compound	space group	functional	result
PbGe4C5	R3m	PET-OMat-S (machine-learned potential)	unit cell volume (hexagonal axes) 403.4 Å³; number of atoms in the cell 30
PtPd2Al	P4/mmm	DFT (PBEsol)	unit cell volume (Z = 1) 57.32 Å³